First-principles data

With r2SCAN, we obtain for Mg2Ag2Bi [P4/mbm, no. 127] an E_above_hull of 131 meV/atom, a cohesive energy of the solid of 2.37 eV/atom, an electronic density of states at the Fermi level N(EF) of 0.44 per eV per atom, an unrenormalised electronic heat capacity coefficient of 5.15 mJ/(mol K²), a D_calc of 7.43 g/cc and a formation energy E_f calculated with spin–orbit coupling (SOC) of -0.065 eV/atom.

With r2SCAN, we obtain for Y5Pd2Sb [I4/mcm] an E_above_hull of 4 meV/atom, a cohesive energy of the solid of 4.75 eV/atom, an electronic density of states at the Fermi level N(EF) of 0.63 per eV per atom, an unrenormalised electronic heat capacity coefficient of 11.84 mJ/(mol K²), a D_calc of 6.29 g/cc and a formation energy E_f calculated with spin–orbit coupling (SOC) of -0.830 eV/atom.

With r²SCAN+rVV10, we obtain for Ag3SiTe4 [Pmn21, no. 31] an E_above_hull of 30 meV/atom, a cohesive energy of the solid of 3.09 eV/atom, an electronic density of states at the Fermi level N(EF) of 0.49 per eV per atom, an unrenormalised electronic heat capacity coefficient of 9.28 mJ/(mol K²), a D_calc of 6.01 g/cc and a formation energy E_f calculated with spin–orbit coupling (SOC) of -0.048 eV/atom.

With r²SCAN+rVV10, we obtain for Ba2MnScTe5 [Cmc21, no. 36] an E_above_hull of 48 meV/atom, a cohesive energy of the solid of 4.18 eV/atom, an electronic density of states at the Fermi level N(EF) of 0.27 per eV per atom, an unrenormalised electronic heat capacity coefficient of 5.67 mJ/(mol K²), a D_calc of 5.51 g/cc and a formation energy E_f calculated with spin–orbit coupling (SOC) of -1.441 eV/atom.

With r2SCAN, we obtain for SrNi4P2 [Cmmm, no. 65] an E_above_hull of 72 meV/atom, a cohesive energy of the solid of 4.52 eV/atom, an electronic density of states at the Fermi level N(EF) of 0.80 per eV per atom, an unrenormalised electronic heat capacity coefficient of 13.23 mJ/(mol K²) and a D_calc of 6.11 g/cc.

With r2SCAN, we obtain for Mg3AgZn [Cmcm, no. 63] an E_above_hull of 44 meV/atom, a cohesive energy of the solid of 2.00 eV/atom, an electronic density of states at the Fermi level N(EF) of 0.30 per eV per atom, an unrenormalised electronic heat capacity coefficient of 3.55 mJ/(mol K²) and a D_calc of 4.38 g/cc.

Calculations on La2Mg4PdPt [Amm2, no. 38] with r2SCAN yield an E_above_hull of 1 meV/atom, a cohesive energy of the solid of 3.71 eV/atom, an electronic density of states at the Fermi level N(EF) of 0.52 per eV per atom, an unrenormalised electronic heat capacity coefficient of 9.84 mJ/(mol K²), a D_calc of 5.95 g/cc and a formation energy E_f calculated with spin–orbit coupling (SOC) of -0.638 eV/atom.

With r2SCAN, we obtain for Ta4WMn [P4/mmm] an E_above_hull of 29 meV/atom, a cohesive energy of the solid of 7.23 eV/atom, an electronic density of states at the Fermi level N(EF) of 0.66 per eV per atom, an unrenormalised electronic heat capacity coefficient of 9.30 mJ/(mol K²), a D_calc of 16.27 g/cc and a formation energy E_f calculated with spin–orbit coupling (SOC) of -0.064 eV/atom.

Calculations on La8Zn2Ga [C2/m, no. 12] with r2SCAN yield an E_above_hull of 28 meV/atom, a cohesive energy of the solid of 3.63 eV/atom, an electronic density of states at the Fermi level N(EF) of 0.96 per eV per atom, an unrenormalised electronic heat capacity coefficient of 24.9 mJ/(mol K²) and a D_calc of 6.41 g/cc.

With r2SCAN, we obtain for CaCo2SiAs [I4mm] an E_above_hull of 122 meV/atom, a cohesive energy of the solid of 4.40 eV/atom, an electronic density of states at the Fermi level N(EF) of 0.48 per eV per atom, an unrenormalised electronic heat capacity coefficient of 5.70 mJ/(mol K²) and a D_calc of 5.64 g/cc.

With r2SCAN, we obtain for Sc2CoIrGa4 [Amm2, no. 38] an E_above_hull of 51 meV/atom, a cohesive energy of the solid of 4.55 eV/atom, an electronic density of states at the Fermi level N(EF) of 0.59 per eV per atom, an unrenormalised electronic heat capacity coefficient of 11.20 mJ/(mol K²), a D_calc of 8.01 g/cc and a formation energy E_f calculated with spin–orbit coupling (SOC) of -0.637 eV/atom.

Calculations on Y4Sb3S [Cmmm] with r²SCAN+rVV10 yield an E_above_hull of 38 meV/atom, a cohesive energy of the solid of 5.20 eV/atom, an electronic density of states at the Fermi level N(EF) of 0.24 per eV per atom, an unrenormalised electronic heat capacity coefficient of 4.48 mJ/(mol K²), a D_calc of 5.70 g/cc and a formation energy E_f calculated with spin–orbit coupling (SOC) of -1.593 eV/atom.

Calculations on Sc2IrZn [P4/mmm] with r2SCAN yield an E_above_hull of 19 meV/atom, a cohesive energy of the solid of 4.93 eV/atom, an electronic density of states at the Fermi level N(EF) of 0.54 per eV per atom, an unrenormalised electronic heat capacity coefficient of 5.08 mJ/(mol K²), a D_calc of 8.34 g/cc and a formation energy E_f calculated with spin–orbit coupling (SOC) of -0.763 eV/atom.

Calculations on LaIrPt [Imma, no. 74] with r2SCAN yield an E_above_hull of 17 meV/atom, a cohesive energy of the solid of 6.54 eV/atom, an electronic density of states at the Fermi level N(EF) of 0.63 per eV per atom, an unrenormalised electronic heat capacity coefficient of 4.44 mJ/(mol K²), a D_calc of 15.01 g/cc and a formation energy E_f calculated with spin–orbit coupling (SOC) of -0.946 eV/atom.

With r2SCAN, we obtain for TaCoAl [Cmcm, no. 63] an E_above_hull of 125 meV/atom, a cohesive energy of the solid of 5.75 eV/atom, an electronic density of states at the Fermi level N(EF) of 0.41 per eV per atom, an unrenormalised electronic heat capacity coefficient of 2.88 mJ/(mol K²), a D_calc of 10.38 g/cc and a formation energy E_f calculated with spin–orbit coupling (SOC) of -0.330 eV/atom.

Calculations on YZrTe4 [P2/m, no. 10] with r²SCAN+rVV10 yield an E_above_hull of 109 meV/atom, a cohesive energy of the solid of 4.52 eV/atom, an electronic density of states at the Fermi level N(EF) of 0.41 per eV per atom, an unrenormalised electronic heat capacity coefficient of 5.76 mJ/(mol K²), a D_calc of 5.85 g/cc and a formation energy E_f calculated with spin–orbit coupling (SOC) of -1.142 eV/atom.

With r2SCAN, we obtain for Nb2MoCr [Imma, no. 74] an E_above_hull of 111 meV/atom, a cohesive energy of the solid of 5.46 eV/atom, an electronic density of states at the Fermi level N(EF) of 0.72 per eV per atom, an unrenormalised electronic heat capacity coefficient of 6.76 mJ/(mol K²) and a D_calc of 8.76 g/cc.

With r2SCAN, we obtain for Ti6VS12 [C2/m, no. 12] an E_above_hull of 2 meV/atom, a cohesive energy of the solid of 5.13 eV/atom, an electronic density of states at the Fermi level N(EF) of 0.29 per eV per atom, an unrenormalised electronic heat capacity coefficient of 13.1 mJ/(mol K²) and a D_calc of 3.37 g/cc.

Calculations on CsCoOsP2 [I-4m2] with r2SCAN yield an E_above_hull of 0.0 meV/atom, a cohesive energy of the solid of 4.64 eV/atom, an electronic density of states at the Fermi level N(EF) of 0.30 per eV per atom, an unrenormalised electronic heat capacity coefficient of 3.55 mJ/(mol K²), a D_calc of 6.87 g/cc and a formation energy E_f calculated with spin–orbit coupling (SOC) of -0.565 eV/atom.

With r2SCAN, we obtain for NiRhCuSn [F-43m] an E_above_hull of 52 meV/atom, a cohesive energy of the solid of 4.51 eV/atom, an electronic density of states at the Fermi level N(EF) of 0.60 per eV per atom, an unrenormalised electronic heat capacity coefficient of 5.72 mJ/(mol K²), a D_calc of 10.28 g/cc and a formation energy E_f calculated with spin–orbit coupling (SOC) of -0.197 eV/atom.

With r²SCAN+rVV10, we obtain for Y4CO [P2/m, no. 10] an E_above_hull of 70 meV/atom, a cohesive energy of the solid of 5.92 eV/atom, an electronic density of states at the Fermi level N(EF) of 0.66 per eV per atom, an unrenormalised electronic heat capacity coefficient of 9.30 mJ/(mol K²) and a D_calc of 4.96 g/cc.

Calculations on AgCu2TiS4 [I-42m, no. 121] with r2SCAN yield an E_above_hull of 52 meV/atom, a cohesive energy of the solid of 4.07 eV/atom, an electronic density of states at the Fermi level N(EF) of 0.74 per eV per atom, an unrenormalised electronic heat capacity coefficient of 13.92 mJ/(mol K²) and a D_calc of 4.33 g/cc.

Calculations on K3(CO3)2 [Pnnm, no. 58] with r2SCAN yield an E_above_hull of 47 meV/atom, a cohesive energy of the solid of 4.89 eV/atom, an electronic density of states at the Fermi level N(EF) of 0.78 per eV per atom, an unrenormalised electronic heat capacity coefficient of 20.2 mJ/(mol K²) and a D_calc of 2.11 g/cc.

Calculations on LaPtP [P63/mmc, no. 194] with r2SCAN yield an E_above_hull of 0.0 meV/atom, a cohesive energy of the solid of 5.88 eV/atom, an electronic density of states at the Fermi level N(EF) of 0.28 per eV per atom, an unrenormalised electronic heat capacity coefficient of 1.98 mJ/(mol K²), a D_calc of 9.52 g/cc and a formation energy E_f calculated with spin–orbit coupling (SOC) of -1.536 eV/atom.